C [Fd-3m], S–N complex (S_C–N_C) / HSE06 (remark: N_C–S_C(-1) has rearranged away from the named sites) / metastable transition level ε(0/1-) measured from the VBM: 4.05 eV / metastable transition level ε(0/1-) measured down from the CBM: 1.26 eV